crystal	space group	system	functional	remark	formation energy [eV]
TiAgAl3	No. 160	neutral native Al interstitial (Al_i), 35 atoms per supercell, pure elements as reference	MS-B86bl	doubtful: it includes the strain energy of another functional's geometry	2.78